First-principles data

According to r2SCAN+U, Mg2Ni2RhO6 (space group C2/m) has a Ni 3d projected DOS at the Fermi level (states/eV per Ni atom) of 0.14, a Rh 4d projected DOS at the Fermi level (states/eV per Rh atom) of 2.17 and an O 2p projected DOS at the Fermi level (states/eV per O atom) of 0.34. At the r2SCAN level, Ca3Rh3Zn8 (space group Immm) shows a Ca 3d projected DOS at the Fermi level (states/eV per Ca atom) of 0.41, a Rh 4d projected DOS at the Fermi level (states/eV per Rh atom) of 0.40 and a Zn 3d projected DOS at the Fermi level (states/eV per Zn atom) of 0.008. At the r2SCAN+rVV10 level, La8P3Te4S (space group R-3m) shows a La 5d projected DOS at the Fermi level (states/eV per La atom) of 0.60, a La 4f projected DOS at the Fermi level (states/eV per La atom) of 0.093, a P 3p projected DOS at the Fermi level (states/eV per P atom) of 0.054, a Te 5s projected DOS at the Fermi level (states/eV per Te atom) of 0.002, a Te 5p projected DOS at the Fermi level (states/eV per Te atom) of 0.069 and a S 3p projected DOS at the Fermi level (states/eV per S atom) of 0.033. According to r2SCAN, MgRhPt3 (space group Cmcm) has a Rh 4d projected DOS at the Fermi level (states/eV per Rh atom) of 1.26 and a Pt 5d projected DOS at the Fermi level (states/eV per Pt atom) of 0.66. At the r2SCAN level, La2NiAu2 (space group C2/m) shows a La 5d projected DOS at the Fermi level (states/eV per La atom) of 0.74, a La 4f projected DOS at the Fermi level (states/eV per La atom) of 0.076, a Ni 3d projected DOS at the Fermi level (states/eV per Ni atom) of 0.29 and an Au 5d projected DOS at the Fermi level (states/eV per Au atom) of 0.051. At the r2SCAN level, CaCu5-type YFe5 shows an Y 4d projected DOS at the Fermi level (states/eV per Y atom) of 0.53 and a Fe 3d projected DOS at the Fermi level (states/eV per Fe atom) of 0.70. At the r2SCAN level, Ti8AlGe2 (space group C2/m) shows a Ti 3d projected DOS at the Fermi level (states/eV per Ti atom) of 0.71, an Al 3p projected DOS at the Fermi level (states/eV per Al atom) of 0.13, a Ge 4s projected DOS at the Fermi level (states/eV per Ge atom) of 0.010 and a Ge 4p projected DOS at the Fermi level (states/eV per Ge atom) of 0.10. At the r2SCAN level, SrCuGa2Si (space group Imm2) shows a Sr 4d projected DOS at the Fermi level (states/eV per Sr atom) of 0.25, a Cu 3d projected DOS at the Fermi level (states/eV per Cu atom) of 0.087, a Ga 4s projected DOS at the Fermi level (states/eV per Ga atom) of 0.028, a Ga 4p projected DOS at the Fermi level (states/eV per Ga atom) of 0.20 and a Si 3p projected DOS at the Fermi level (states/eV per Si atom) of 0.19. At the r2SCAN level, Mn2Pd8Sb (space group C2/m) shows a Mn 3d projected DOS at the Fermi level (states/eV per Mn atom) of 0.15, a Pd 4d projected DOS at the Fermi level (states/eV per Pd atom) of 0.26, a Sb 5s projected DOS at the Fermi level (states/eV per Sb atom) of 0.11 and a Sb 5p projected DOS at the Fermi level (states/eV per Sb atom) of 0.39. According to r2SCAN, CaGa3Ge (space group Cm) has a Ca 3d projected DOS at the Fermi level (states/eV per Ca atom) of 0.24, a Ga 4s projected DOS at the Fermi level (states/eV per Ga atom) of 0.051, a Ga 4p projected DOS at the Fermi level (states/eV per Ga atom) of 0.16, a Ge 4s projected DOS at the Fermi level (states/eV per Ge atom) of 0.058 and a Ge 4p projected DOS at the Fermi level (states/eV per Ge atom) of 0.19. According to r2SCAN, Sc3SiN (space group Pm-3m) has a Sc 3d projected DOS at the Fermi level (states/eV per Sc atom) of 0.78, a Si 3p projected DOS at the Fermi level (states/eV per Si atom) of 0.13 and a N 2p projected DOS at the Fermi level (states/eV per N atom) of 0.048. According to r2SCAN, TaRh2Ir (space group P4/mmm) has a Ta 5d projected DOS at the Fermi level (states/eV per Ta atom) of 0.15, a Rh 4d projected DOS at the Fermi level (states/eV per Rh atom) of 0.41 and an Ir 5d projected DOS at the Fermi level (states/eV per Ir atom) of 0.42. According to r2SCAN, Zr6RhAl2 (space group P-62m) has a Zr 4d projected DOS at the Fermi level (states/eV per Zr atom) of 1.22, a Rh 4d projected DOS at the Fermi level (states/eV per Rh atom) of 0.36 and an Al 3p projected DOS at the Fermi level (states/eV per Al atom) of 0.38. At the r2SCAN level, WNiIr (space group Imm2) shows a W 5d projected DOS at the Fermi level (states/eV per W atom) of 0.60, a Ni 3d projected DOS at the Fermi level (states/eV per Ni atom) of 0.68 and an Ir 5d projected DOS at the Fermi level (states/eV per Ir atom) of 0.39. According to r2SCAN, LaPtAl3 (space group Pnma) has a La 5d projected DOS at the Fermi level (states/eV per La atom) of 0.70, a La 4f projected DOS at the Fermi level (states/eV per La atom) of 0.068, a Pt 5d projected DOS at the Fermi level (states/eV per Pt atom) of 0.16 and an Al 3p projected DOS at the Fermi level (states/eV per Al atom) of 0.22. According to r2SCAN+rVV10, UTe2Br (space group C2/m) has a U 6d projected DOS at the Fermi level (states/eV per U atom) of 0.15, a U 5f projected DOS at the Fermi level (states/eV per U atom) of 0.60, a Te 5s projected DOS at the Fermi level (states/eV per Te atom) of 0.004, a Te 5p projected DOS at the Fermi level (states/eV per Te atom) of 0.28 and a Br 4p projected DOS at the Fermi level (states/eV per Br atom) of 0.026. At the r2SCAN level, ZrMn2Pt9 (space group P4/mmm) shows a Zr 4d projected DOS at the Fermi level (states/eV per Zr atom) of 0.34, a Mn 3d projected DOS at the Fermi level (states/eV per Mn atom) of 0.23 and a Pt 5d projected DOS at the Fermi level (states/eV per Pt atom) of 0.76. At the r2SCAN+rVV10 level, Ba5SnCl5 (space group C2/m) shows a Ba 5d projected DOS at the Fermi level (states/eV per Ba atom) of 0.58, a Sn 5s projected DOS at the Fermi level (states/eV per Sn atom) of 0.001, a Sn 5p projected DOS at the Fermi level (states/eV per Sn atom) of 0.088 and a Cl 3p projected DOS at the Fermi level (states/eV per Cl atom) of 0.016. At the r2SCAN level, Sr2Rh2Al (space group C2/c) shows a Sr 4d projected DOS at the Fermi level (states/eV per Sr atom) of 0.25, a Rh 4d projected DOS at the Fermi level (states/eV per Rh atom) of 0.31 and an Al 3p projected DOS at the Fermi level (states/eV per Al atom) of 0.37. According to r2SCAN, TiNiSi-type MnCoSi has a Mn 3d projected DOS at the Fermi level (states/eV per Mn atom) of 0.22, a Co 3d projected DOS at the Fermi level (states/eV per Co atom) of 0.24 and a Si 3p projected DOS at the Fermi level (states/eV per Si atom) of 0.12. According to r2SCAN, Cu4ZnS4 (space group I-42m) has a Cu 3d projected DOS at the Fermi level (states/eV per Cu atom) of 0.54, a Zn 3d projected DOS at the Fermi level (states/eV per Zn atom) of 0.027 and a S 3p projected DOS at the Fermi level (states/eV per S atom) of 0.64. According to r2SCAN, SrSc4Ag5 (space group P4/mmm) has a Sr 4d projected DOS at the Fermi level (states/eV per Sr atom) of 0.70, a Sc 3d projected DOS at the Fermi level (states/eV per Sc atom) of 0.95 and an Ag 4d projected DOS at the Fermi level (states/eV per Ag atom) of 0.057. According to r2SCAN, Ho2ReC2 (space group Pnma) has a Ho 5d projected DOS at the Fermi level (states/eV per Ho atom) of 0.42, a Re 5d projected DOS at the Fermi level (states/eV per Re atom) of 0.46 and a C 2p projected DOS at the Fermi level (states/eV per C atom) of 0.13. At the r2SCAN level, Sr3In8Ga3 (space group Immm) shows a Sr 4d projected DOS at the Fermi level (states/eV per Sr atom) of 0.33, an In 5s projected DOS at the Fermi level (states/eV per In atom) of 0.067, an In 5p projected DOS at the Fermi level (states/eV per In atom) of 0.29, a Ga 4s projected DOS at the Fermi level (states/eV per Ga atom) of 0.14 and a Ga 4p projected DOS at the Fermi level (states/eV per Ga atom) of 0.30.